{"formula": "orthorhombic Mn3CP", "sg": "No. 63", "xc": "DFT-r2SCAN", "remark": "other calculations of this phase find no net moment", "magnetic moment [μB/formula unit]": 7.30}
{"formula": "monoclinic La2Cr2O7", "sg": "No. 9", "xc": "DFT-r2SCAN", "remark": "another spin order may be lower", "magnetic moment [μB/formula unit]": 4.00}
{"formula": "orthorhombic InMoI2Br4", "sg": "No. 51", "xc": "r2SCAN+U+rVV10", "magnetic moment [μB/formula unit]": 0.00}
{"formula": "trigonal SnB2O3F2", "sg": "No. 157", "xc": "DFT-r2SCAN", "magnetic moment [μB/formula unit]": 0.00}
{"formula": "SrCaTb3Si3", "sg": "P-31m", "xc": "DFT-r2SCAN", "remark": "4f moments left out", "magnetic moment [μB/formula unit]": 0.86}
{"formula": "BaSrTcO5", "sg": "Pnma", "xc": "DFT-r2SCAN", "remark": "the magnetic order is undecided", "magnetic moment [μB/formula unit]": 0.00}
{"formula": "rhombohedral SrTeI6", "sg": "No. 148", "xc": "DFT-r2SCAN", "magnetic moment [μB/formula unit]": 0.00}
{"formula": "orthorhombic K2CuC2O6", "sg": "No. 43", "xc": "r2SCAN+D3(BJ)", "magnetic moment [μB/formula unit]": 1.00}
{"formula": "cubic BaPbFeBiO6", "sg": "No. 216", "xc": "rVV10+U", "remark": "another spin order may be lower", "magnetic moment [μB/formula unit]": 3.37}
{"formula": "NaMgAlF6", "sg": "P321", "xc": "PBE0", "magnetic moment [μB/formula unit]": 0.00}
{"formula": "BIBO (BiBO)", "xc": "DFT-HSE06", "magnetic moment [μB/formula unit]": 0.00}
{"formula": "tetragonal Co4Zr3Ge6", "sg": "No. 139", "xc": "DFT-PBE", "magnetic moment [μB/formula unit]": 0.00}